Simulation summary

formula; space group; theory; unit cell volume (24 atoms) [Å³]; volume per atom [Å³]
CuAgSi4As6; Cm; SG4; 506.6; 21.11